{"formula": "double perovskite Cs2AgAuCl6", "sg": "I4/mmm, tetragonal", "xc": "r2SCAN+rVV10", "m*_DOS,e [m0]": 2.42, "smallest principal value of the conduction-band effective mass tensor [m0]": 0.27, "vertical energy gap from the conduction band edge to the next band up [eV]": 3.89, "valence-band DOS effective mass [m0]": 1.37, "hole effective mass in the lightest direction [m0]": 0.46, "hole effective mass in the heaviest direction [m0]": 0.50}
{"formula": "LiAlSb", "sg": "P-3m1, trigonal", "xc": "r2SCAN+rVV10", "m*_DOS,e [m0]": 0.96, "smallest principal value of the conduction-band effective mass tensor [m0]": 0.25, "electron effective mass in the heaviest direction [m0]": 0.44, "vertical energy gap from the conduction band edge to the next band up [eV]": 0.59, "valence-band DOS effective mass [m0]": 0.37, "hole effective mass in the lightest direction [m0]": 0.12}
{"formula": "potassium dithioferrate", "sg": "C2/c, monoclinic", "xc": "DFT-r2SCAN", "m*_DOS,e [m0]": 5.89, "smallest principal value of the conduction-band effective mass tensor [m0]": 2.23, "electron effective mass in the heaviest direction [m0]": 24.12, "vertical energy gap from the conduction band edge to the next band up [eV]": 0.12, "valence-band DOS effective mass [m0]": 2.30, "hole effective mass in the lightest direction [m0]": 0.76}
{"formula": "ScGaO3", "sg": "C2/m", "xc": "DFT-r2SCAN", "m*_DOS,e [m0]": 0.48, "smallest principal value of the conduction-band effective mass tensor [m0]": 0.42, "electron effective mass in the heaviest direction [m0]": 0.62, "vertical energy gap from the conduction band edge to the next band up [eV]": 0.55, "valence-band DOS effective mass [m0]": 5.60, "hole effective mass in the lightest direction [m0]": 1.42}
{"formula": "CaFeO2", "sg": "P-4m2, tetragonal", "xc": "r2SCAN+rVV10", "m*_DOS,e [m0]": 0.44, "smallest principal value of the conduction-band effective mass tensor [m0]": 0.16, "electron effective mass in the heaviest direction [m0]": 0.79, "vertical energy gap from the conduction band edge to the next band up [eV]": 0.93, "valence-band DOS effective mass [m0]": 10.43, "hole effective mass in the lightest direction [m0]": 1.62}
{"formula": "Na2AgSbS3", "sg": "Cm, monoclinic", "xc": "DFT-r2SCAN", "m*_DOS,e [m0]": 0.94, "smallest principal value of the conduction-band effective mass tensor [m0]": 0.48, "electron effective mass in the heaviest direction [m0]": 0.84, "vertical energy gap from the conduction band edge to the next band up [eV]": 0.61, "valence-band DOS effective mass [m0]": 2.24, "hole effective mass in the lightest direction [m0]": 0.38}
{"formula": "MgSb2O4", "sg": "P2_1/c, monoclinic", "xc": "DFT-r2SCAN", "m*_DOS,e [m0]": 1.30, "smallest principal value of the conduction-band effective mass tensor [m0]": 0.42, "electron effective mass in the heaviest direction [m0]": 2.50, "vertical energy gap from the conduction band edge to the next band up [eV]": 0.82, "valence-band DOS effective mass [m0]": 2.66, "hole effective mass in the lightest direction [m0]": 1.15}
{"formula": "Cd3SnP2S2", "sg": "Pmc21", "xc": "r2SCAN+rVV10", "m*_DOS,e [m0]": 0.12, "smallest principal value of the conduction-band effective mass tensor [m0]": 0.10, "electron effective mass in the heaviest direction [m0]": 0.17, "vertical energy gap from the conduction band edge to the next band up [eV]": 0.60, "valence-band DOS effective mass [m0]": 0.99, "hole effective mass in the lightest direction [m0]": 0.21}